First-principles data

1. La2CuZn3Al4 (space group P-4m2): r2SCAN formation enthalpy -0.46 eV/atom
2. Mg5Sn3(CN2)2N6 (space group R-3m, rhombohedral): PBEsol formation enthalpy -0.49 eV/atom